Crystal & Symmetry & Case & Theory & Remark & Result \\
\hline
BiSbB$_6$O$_{12}$ & P2 & - & r2SCANh, of the electrons alone, at long wavelengths & - & birefringence 0.170; refractive index 1.787 \\
Sc3Ag2In3 & P-62m & - & r2SCAN meta-GGA & - & formation energy -0.4 eV per atom \\
orthorhombic Bi$_2$SiO$_5$ & Cmc2$_1$ & oxygen vacancy, site 8b at 0.25 0.49 0.22 & DD-RSH-CAM & further charges may be stable & transition level above valence band (+2/0) 3.17 eV; transition level below conduction band (+2/0) 1.76 eV \\
MoSeS & P-6m2 & F on Se's site & r2SCAN+rVV10 with HSE06 band edges & further charges may be stable & unpaired electrons (charge +1) 0.00; unpaired electrons (charge 0) 1 \\